At the DFT-r2SCAN level, Au2RhBa5 (C2/c) shows a maximum ρλ over the transport axes of 54.3 ×10⁻¹⁶ Ω m². According to DFT-r2SCAN, Au2Ag2Ca3 (Cmmm) has a maximum ρλ over the transport axes of 20.7 ×10⁻¹⁶ Ω m². According to DFT-r2SCAN, Sn3Pt4PdSr2 (P-4m2) has a maximum ρλ over the transport axes of 25.5 ×10⁻¹⁶ Ω m². According to DFT-r2SCAN, In5Au12Si2 (C2/m) has a maximum ρλ over the transport axes of 25.5 ×10⁻¹⁶ Ω m². According to DFT-r2SCAN, Sn4Pt3PdSr2 (P-4m2) has a maximum ρλ over the transport axes of 44.0 ×10⁻¹⁶ Ω m². At the DFT-r2SCAN level, YbB2O4 (Pbcn) shows a maximum ρλ over the transport axes of 555 ×10⁻¹⁶ Ω m². At the DFT-r2SCAN level, Pt2PdPu (P4/mmm) shows a maximum ρλ over the transport axes of 40.5 ×10⁻¹⁶ Ω m². At the DFT-r2SCAN level, Sn6Ni6Sc (P6/mmm) shows a maximum ρλ over the transport axes of 24.0 ×10⁻¹⁶ Ω m². At the DFT-r2SCAN level, Sc5Ge3 (I4/mcm) shows a maximum ρλ over the transport axes of 39.5 ×10⁻¹⁶ Ω m² and a spin polarization of the current of 13 %. According to DFT-r2SCAN, Sc3TiCu2 (P4mm) has a maximum ρλ over the transport axes of 55.4 ×10⁻¹⁶ Ω m² and a spin polarization of the current of -25 %. At the DFT-r2SCAN level, Zr2(PO4)3 (R-3c) shows a maximum ρλ over the transport axes of 90.7 ×10⁻¹⁶ Ω m² and a spin polarization of the current of -100 %. At the DFT-r2SCAN level, GaSrLi (I4/mmm) shows a maximum ρλ over the transport axes of 120 ×10⁻¹⁶ Ω m².